Within WC, A15 niobium-three-tin is found to have a N(E) within ~0.4 eV of E_F of 1.076 states/eV per atom. Within r2SCAN+rVV10, Ag2PbZnS4 (space group I-4) is found to have a net spin moment of 0.00 Bohr magnetons per atom. Within DFT (r2SCAN), CaTiN2 (space group I-42d) is found to have a heat of formation of -1.56 eV per atom. Within DFT (r2SCAN), the (001) facet of Th3CN2 (space group Immm) is found to have a workfunction of 1.98 eV.